DFT results

We ran scattering in proportion to the density of states in r2SCAN with spin-orbit coupling on orthorhombic palladium dioxide (Pnnm) (temperature: 600, doping: 21) and found that its Seebeck coefficient α with DOS-proportional scattering at an n-type doping level of 10²¹ cm⁻³ and 600 K is -165 uV/K and its thermoelectric power for 10²¹ holes/cm³ at 600 K assuming a relaxation time inversely proportional to the density of states is 113 uV/K.